Calculated properties

cubic Cs3LuBr6 [#225] | r²SCAN | conventional cell volume (40 atoms) 1824 Å³ | volume per atom 45.60 Å³
Nb2RuAl3 [P63/mmc] | HSE | conventional cell volume (12 atoms) 183.7 Å³
monoclinic TaNbW2S7O [#8] | GGA-PBEsol | conventional cell volume (Z = 2) 433.1 Å³
RbCuO2 [Cmcm] | r2SCAN+rVV10 | conventional cell volume 302.4 Å³ | number of atoms in the cell 16 | volume per atom 18.90 Å³
orthorhombic In2SnTe [#63] | r2SCAN+rVV10 | conventional cell volume (16 atoms) 460.2 Å³
orthorhombic Ta3Mn3Ir3AlTl2 [#44] | GGA-PBEsol | conventional cell volume (24 atoms) 360.4 Å³ | volume per atom 15.02 Å³
cubic PtNiSi [#216] | PET-OMat-S (machine-learned potential) | conventional cell volume (12 atoms) 176.8 Å³ | volume per atom 14.74 Å³
TlY(CN2)2 [P-3m1] | r2SCAN+rVV10 | conventional cell volume (Z = 1) 128.6 Å³